{"compound": "Pd3CuAu4", "space_group": "C2/m", "method": "r²SCAN", "energy above hull (E_hull) [meV/atom]": 18, "cohesive energy (E_coh) [eV per atom]": 3.84, "total density of states (TDOS) at E_F [per eV per atom]": 0.31, "band value of the electronic specific heat coefficient [mJ/(mol K²)]": 5.76, "density [g cm⁻³]": 15.37, "E_form (SOC) [eV per atom]": -0.114}